First-principles data

compound & space group & functional & remark & net magnetic moment [μB per formula unit] \\
\hline
orthorhombic vanadium platinum germanide V$_{12}$PtGe$_3$ & Pmmm, No. 47 & DFT (r2SCAN) & the magnetic order is undecided & 0.00 \\
anti-K2NiF4-type Ba$_4$As$_2$O & - & hybrid DFT (HSE06) & - & 0.00 \\
tetragonal radium magnesium chloride Ra$_2$MgCl$_6$ & I4/m, No. 87 & r2SCAN+rVV10 & - & 0.00 \\
trigonal strontium ruthenium iron oxide Sr$_3$RuFe$_2$O$_9$ & P$\bar{3}$m1, No. 164 & hybrid DFT (HSE06) & - & 11.99 \\
Co2AgAl & P4/mmm & PBEsol+SOC & another spin order may be lower & 2.05 \\
hexagonal potassium cobalt niobium oxide K$_3$Co$_2$Nb$_3$O$_{12}$ & P$\bar{6}$2m, No. 189 & DFT (r2SCAN) & - & 0.00 \\
orthorhombic nickel niobate (NiNb$_2$O$_6$) & Pbcn, No. 60 & B3LYP & - & 2.00 \\
tetragonal potassium silver lanthanum telluride KAg$_2$LaTe$_4$ & I4mm, No. 107 & r2SCAN+rVV10 & - & 0.00 \\
hexagonal magnesium manganese gallium germanide Mg$_4$Mn$_3$Ga$_3$Ge$_2$ & P$\bar{6}$m2, No. 187 & DFT (r2SCAN) & - & 0.00 \\
hexagonal lanthanum indium arsenide La$_{10}$In$_3$As$_3$ & P$\bar{6}$2m, No. 189 & DFT (r2SCAN) & - & 0.52 \\
Fe3Si & Fm-3m & DFT-PBE & - & 5.02 \\
rhombohedral sodium nickel chromium selenide Na$_4$NiCr$_3$Se$_8$ & R$\bar{3}$m, No. 166 & DFT (r2SCAN) & - & 8.0 \\
rhombohedral yttrium iron oxide YFeO$_2$ & R$\bar{3}$m, No. 166 & r2SCAN+U & - & 0.00 \\
orthorhombic hafnium tungsten boride HfWB$_4$ & Immm, No. 71 & DFT-PBEsol & - & 0.00 \\
tetragonal MnZn$_3$ intermetallic & P4/mmm, No. 123 & vdW-DF2 & - & 0.00 \\
Cs2Hg3C22 & P2/m & DFT (r2SCAN) & - & 0.00 \\